Calculated properties

Within r2SCAN, CaLa2B10O19 [C2] (at 600 K) is found to have a κL ∥ a (within one 100 nm grain) of 2.8 W/(m·K), a lattice thermal conductivity along the b axis within a single 100 nm grain of 2.5 W/(m·K) and a κL along c in a single 100 nm grain of 1.8 W/(m·K). Within r2SCAN+rVV10, CdHgS2 [Pmn21] (evaluated at temperature T = 300 K) is found to have a κL ∥ a (within one 100 nm grain) of 1.1 W/(m·K), a lattice thermal conductivity along the b axis within a single 100 nm grain of 0.58 W/(m·K) and a κL along c in a single 100 nm grain of 0.86 W/(m·K). Within r2SCAN, NbHfLaO6 [P-31c] (evaluated at temperature T = 600 K) is found to have a κL ∥ a (within one 100 nm grain) of 2.0 W/(m·K), a lattice thermal conductivity along the b axis within a single 100 nm grain of 2.0 W/(m·K) and a κL along c in a single 100 nm grain of 1.5 W/(m·K). Within r2SCAN, AuO [C2/c] (evaluated at temperature T = 300 K) is found to have a κL ∥ a (within one 100 nm grain) of 11 W/(m·K), a lattice thermal conductivity along the b axis within a single 100 nm grain of 4.3 W/(m·K) and a κL along c in a single 100 nm grain of 14 W/(m·K).